Re on AlGaAs2 (001) by r2SCAN with HSE06 band edges (remark: this method failed a lab check: a barrier's change between two contacts on one III–V crystal; this method failed a lab check: a barrier's change between two nitrides or other such compounds on Si or Ge) -> n-type barrier height 1.05 eV, p-type barrier height 0.69 eV